Calculated properties

1. CaAl2Se4 (Cccm): MACE-MPA-0 (machine-learned potential) unit-cell volume 730.9 Å³, number of atoms in the cell 28
2. Bi₂TeSeS (C2/m): PET-MAD-S 1.6+D3(BJ) (machine-learned potential) cell volume (Z = 4) 592.6 Å³
3. TaNbO₅ (Cm): r2SCAN meta-GGA unit-cell volume 242.3 Å³, number of atoms in the cell 14, volume per atom 17.31 Å³
4. B4N3P (Pm): PET-OMat-S (machine-learned potential) volume of the conventional unit cell (8 atoms) 58.68 Å³
5. RbSnBr₃ (R3c): r2SCAN+rVV10 unit cell volume (hexagonal axes) 1104 Å³, number of formula units Z 6, volume per atom 36.80 Å³
6. MgZrF₆ (C2/m): WC volume of the unit cell (Z = 2) 252.4 Å³
7. BeUN₂ (Cmcm): r2SCAN meta-GGA unit-cell volume 169.1 Å³, number of formula units Z 4
8. CoCuZnGa (F4̄3m): r2SCAN meta-GGA unit cell volume 198.9 Å³, number of formula units Z 4